First-principles data

| compound | symmetry | method | U spin moment magnitude (with SOC) [μ_B] |
|---|---|---|---|
| Li3Rh2S6U | C2/m, monoclinic | r2SCAN | 1.83 |